crystal, symmetry, functional, wavenumber of the lowest-lying optical phonon at the Brillouin zone centre (negative if imaginary) [cm-1]
Zr2CrAu, "P4/mmm, no. 123", DFT (PBEsol), 101.7
NiGa2Se4, I-4, PET-OMat-S (machine-learned potential), 65.99
Ca4BiSe2I, "I4/mmm, no. 139", DFT (PBEsol), 54.91
Ta2ZrSi3C6, "P3m1, no. 156", DFT (PBEsol), 11.70